Computed values

BCN (Pm) by r2SCAN+rVV10 => barrier height for layer gliding 1.21 meV/Å²
MnRhAl (P4/mmm) by r²SCAN => volume per atom 14 Å^3/atom
Ni11O12 (P-3m1), double counting: fixed, bands: r2scan, kelvin: 600 by r2SCAN+DMFT at 600 K with a fixed double counting, paramagnetic, with an assumed rate for phonons => ρ (paramagnetic, DMFT, T = 600 K) 500 μΩ-cm
Er5Sb3 (P63/mcm) by r2SCAN+rVV10 => rms thermal displacement of Er atoms parallel to c at 298 K 0.086 Å, root mean square atomic displacement (Er, ⊥ c, 298 K) 0.081 Å, rms thermal displacement of Sb atoms parallel to c at 298 K 0.089 Å, root mean square atomic displacement (Sb, ⊥ c, 298 K) 0.075 Å
Ba4Bi2O (I4mm) by r2SCAN and r2SCAN+rVV10 (remark: signs depend on the cell's orientation) => r33 (electronic contribution) -2.76 pm/V, r51 (electronic contribution) 1.26 pm/V, r13 (electronic contribution) 1.18 pm/V
Ni4AgIn (F-43m), Co substituting for Ni, 1 in 16 by GGA-PBEsol => unit-cell edge length a 6.758 Å, mean dopant-site bond length (CN = 6) 2.368 Å
BaSnO3 (C2/c), (001) surface, 11.0 Å film by BLYP => surface EA 2.1 eV; vs measured: BaSnO3 (Pm-3m): surface electron affinity = 3.91 eV
Ta2SiH (I4/mcm) by r²SCAN => enthalpy of formation -0.5 eV/atom
InB4Sb5 (Imm2) by r²SCAN => volume per atom 21 Å^3/atom
orthorhombic yttrium orthoaluminate, substitutional europium on the yttrium site (EuY), under the most favorable growth conditions for the defect by r2SCAN with HSE06 band edges => defect formation energy of the +1 charge state for E_F at the valence band edge -0.74 eV, defect formation energy of the -1 charge state for E_F at the valence band edge 4.09 eV
ZrF4 (P21/c), Cl on F's site, site 4e at 0.14 0.66 0.52, in the growth that favours it most by r2SCAN with HSE06 band edges (remark: further charges may be stable) => defect formation energy with E_F halfway between the VBM and CBM 0.76 eV
Co(VO)2(PO4)2·4H2O (P-1) by r2SCAN+U => slope of ω(P) for the highest-energy phonon -7.2 cm-1/GPa, mode Grüneisen parameter of the highest-frequency phonon -0.16, minimum mode Grüneisen parameter γ_min (ω ≥ 50 cm-1) -2.5, bulk modulus B 79 GPa
Pd2Cd3 (P-3m1) by HSE03 => volume per atom 20 Å^3/atom
Sr2Ag3Zn5 (Ibam) by r²SCAN => intraband plasma frequency 4.35 eV, v_F,rms 6.09 ×10⁵ m/s, figure of merit ρ_0λ 17.2 ×10⁻¹⁶ Ω m², minimum plasma energy ħω_p 3.93 eV, maximum plasma frequency 4.92 eV, resistivity scaling figure of merit ρλ for the best axis 13.8 ×10⁻¹⁶ Ω m²
Pd7Ag4Au (P-1) by r²SCAN => nearest-neighbour Pd–Ag distance 2.79 Å, distance between nearest palladium atoms 2.79 Å, distance between nearest silver atoms 2.80 Å, nearest-neighbour Pd–Au distance 2.80 Å
Y5Ga3 (P63/mcm) by r²SCAN => ρ 5.12 g/cm3, decomposition energy (negative if stable) 30 meV atom⁻¹, E_coh 4.22 eV/atom, Fermi-level density of states 0.89 per eV per atom